{"compound": "YMg3Al8", "space_group": "P3m1", "method": "r²SCAN", "E_hull [meV per atom]": 5, "crystal binding energy relative to isolated atoms [eV atom⁻¹]": 3.33, "DOS at E_F [per eV per atom]": 0.31, "band-structure Sommerfeld coefficient γ_band [mJ/(mol K²)]": 8.6, "ρ [g/cm³]": 2.78}
{"compound": "MnAgAuAl", "space_group": "F-43m", "method": "r²SCAN", "E_hull [meV per atom]": 71, "crystal binding energy relative to isolated atoms [eV atom⁻¹]": 3.52, "DOS at E_F [per eV per atom]": 0.35, "band-structure Sommerfeld coefficient γ_band [mJ/(mol K²)]": 3.36, "ρ [g/cm³]": 9.99, "E_form (SOC) [eV atom⁻¹]": -0.256}
{"compound": "Ca5GaSi2", "space_group": "I4/mcm", "method": "r²SCAN", "E_hull [meV per atom]": 21, "crystal binding energy relative to isolated atoms [eV atom⁻¹]": 3.34, "DOS at E_F [per eV per atom]": 0.40, "band-structure Sommerfeld coefficient γ_band [mJ/(mol K²)]": 7.60, "ρ [g/cm³]": 2.44}
{"compound": "Pt5Ag", "space_group": "P4/mmm", "method": "r²SCAN", "E_hull [meV per atom]": 32, "crystal binding energy relative to isolated atoms [eV atom⁻¹]": 5.21, "DOS at E_F [per eV per atom]": 1.36, "band-structure Sommerfeld coefficient γ_band [mJ/(mol K²)]": 19.20, "ρ [g/cm³]": 19.24, "E_form (SOC) [eV atom⁻¹]": 0.010}
{"compound": "La3RhC4", "space_group": "C2/m", "method": "r²SCAN", "E_hull [meV per atom]": 34, "crystal binding energy relative to isolated atoms [eV atom⁻¹]": 6.37, "DOS at E_F [per eV per atom]": 0.22, "band-structure Sommerfeld coefficient γ_band [mJ/(mol K²)]": 4.24, "ρ [g/cm³]": 6.60}
{"compound": "SrNi2Si", "space_group": "Pmmn", "system": "(100) surface, 4.0 Å film", "method": "PBEsol+DMFT", "Sommerfeld constant [mJ/(mol K²)]": 3.804}
{"compound": "Fe8GaN4", "space_group": "I4/m", "method": "PBEsol+DMFT", "Sommerfeld constant [mJ/(mol K²)]": 112.57}
{"compound": "CaSnN2", "space_group": "R-3m", "method": "r²SCAN", "constant-volume heat capacity at 50 K [J/(mol K)]": 8.8, "constant-volume heat capacity at 100 K [J/(mol K)]": 30.8, "constant-volume heat capacity at 200 K [J/(mol K)]": 63.2, "constant-volume heat capacity at 298 K [J/(mol K)]": 79.2, "constant-volume heat capacity at 600 K [J/(mol K)]": 94.0, "constant-volume heat capacity at 1000 K [J/(mol K)]": 97.6}
{"compound": "amorphous Fe71B18Mo11", "method": "r²SCAN", "remark": "a learned potential made the glass", "phonon entropy at 300 K [k_B per atom]": 3.10, "zero-point vibrational energy [meV per atom]": 47.2}
{"compound": "Sr3Ir4Zn2", "space_group": "C2/m", "method": "r²SCAN", "E_hull [meV per atom]": 1, "crystal binding energy relative to isolated atoms [eV atom⁻¹]": 4.47, "DOS at E_F [per eV per atom]": 0.65, "band-structure Sommerfeld coefficient γ_band [mJ/(mol K²)]": 13.86, "ρ [g/cm³]": 9.52, "E_form (SOC) [eV atom⁻¹]": -0.372}
{"compound": "Ti6CoS2", "space_group": "P-62m", "system": "+5.4% shear strain between [0001] and [1-100]", "method": "PBEsol+DMFT", "Sommerfeld constant [mJ/(mol K²)]": 17.532}
{"compound": "TmCoGe", "space_group": "Pnma", "method": "r²SCAN", "E_hull [meV per atom]": 0.0, "DOS at E_F [per eV per atom]": 0.38, "band-structure Sommerfeld coefficient γ_band [mJ/(mol K²)]": 2.67, "ρ [g/cm³]": 9.79, "net magnetisation without the 4f contribution [μB per formula unit]": 0.00}